Computed values

| compound | space group | method | result |
|---|---|---|---|
| trigonal Ti₃Nb₃Al₂C₄ | P3m1 | PBEsol | volume of the conventional unit cell 152.8 Å³; number of atoms in the cell 12; volume per atom 12.73 Å³ |
| tetragonal CsSc₃RuRhSn | I4/mmm | r²SCAN | volume of the conventional unit cell (Z = 4) 702.5 Å³; volume per atom 25.09 Å³ |
| tetragonal CsAgI₂ | P4/nmm | r2SCAN+D3(BJ)+SOC | volume of the conventional unit cell (8 atoms) 335.7 Å³; volume per atom 41.96 Å³ |
| tetragonal BaCaPb₂Sn₄O₁₂ | P4/mmm | r²SCAN | volume of the conventional unit cell 271.8 Å³; number of formula units Z 1; volume per atom 13.59 Å³ |
| SnGe6SeTe6 | Cm | PBE | volume of the conventional unit cell (28 atoms) 790.7 Å³ |
| orthorhombic KMnHO | Cmce | r2SCAN+rVV10 | volume of the conventional unit cell (Z = 8) 495.0 Å³ |
| D024 HfPd3 | P63/mmc | PBEsol | volume of the conventional unit cell 247.7 Å³; number of atoms in the cell 16; volume per atom 15.48 Å³ |
| orthorhombic MoIn₂SbO₈ | Cmmm | PET-OMat-S (machine-learned potential) | volume of the conventional unit cell (24 atoms) 303.4 Å³ |
| Pd | Fm-3m | PBE0 | volume of the conventional unit cell (4 atoms) 59.96 Å³ |
| hexagonal Mn₄Al₉ | P6₃/mmc | r²SCAN | volume of the conventional unit cell 382.5 Å³; number of atoms in the cell 26 |
| hexagonal Lu₂OsIr₃ | P6₃/mmc | r²SCAN | volume of the conventional unit cell 207.1 Å³; number of atoms in the cell 12 |
| rhombohedral CaAl₂ThO₆ | R32 | r²SCAN | volume of the conventional unit cell (hexagonal axes) 313.2 Å³; number of formula units Z 3; volume per atom 10.44 Å³ |